DFT results

At the r2SCAN+rVV10 level, the 119Sn Mössbauer spectrum of HfK2SnTe4 (P2/m) shows a δ(Sn) relative to CaSnO3 or SnO2 of 3.56 mm/s, a quadrupolar splitting for Sn of -0.17 mm/s, a tin electric field gradient (Vzz) of 2.09 ×10²¹ V/m² and a Sn quadrupolar asymmetry parameter ηQ of 0.21.

According to r2SCAN meta-GGA, AuIn3K (I4mm) has an unscreened Drude ħω_p of 5.44 eV, a lowest unscreened intraband plasma energy over electric-field directions of 4.86 eV, a lowest plasmon energy of 9.62 eV, a −ε1/ε2 at 633 nm of 0.66, an opaque-surface solar absorptance α_sol of 35 % and a luminous transmittance T_lum for a 10 nm thin film of 32 %.

According to r2SCAN meta-GGA, Ba2Ga3Ni4Sn (P-4m2) has a nearest-neighbour Ni–Ga distance of 2.44 angstrom, a nearest-neighbour Ni–Sn distance of 2.57 angstrom and a nearest-neighbour Ba–Ni distance of 3.29 angstrom.

At the PBEsol+U+SOC level, Br2Cl2CrRb2 (I4/mmm) (ferromagnetically ordered) shows a magnetization M of 0.57 μB per atom.

According to r2SCAN+U, the (010) surface of AlVW2O8 (P2/c) (ending in 4 O over AlV) has an E_surf of 1.22 J/m^2.

According to r2SCAN meta-GGA, the (100) surface of B20 FeGe (P213) (ending in Ge over Fe) has a local moment on the iron atoms nearest the surface of 2.79 μB.

According to r2SCAN meta-GGA, Ni4RhZn5 (P4/mmm) has a real dielectric function ε1(633 nm) of -7.0 and an imaginary relative permittivity (2nk) at 633 nm of 15.

According to DFT (PBEsol), GeLi2Se2Te (Imm2) has a wavenumber of the lowest-lying optical phonon at the Brillouin zone centre (negative if imaginary) of 48.48 cm⁻¹.